Simulation summary

Task: estimate the r²SCAN+SOC result for mobile electrons in Ca3MoO6 (No. 12).
Answer: Seebeck coefficient at 900 K and a carrier concentration of 1e+18 cm⁻³ -768 uV/K, Seebeck coefficient at 900 K and a carrier concentration of 1e+19 cm⁻³ -570 uV/K, Seebeck coefficient at 900 K and a carrier concentration of 1e+20 cm⁻³ -373 uV/K and Seebeck coefficient at 900 K and a carrier concentration of 1e+21 cm⁻³ -187 uV/K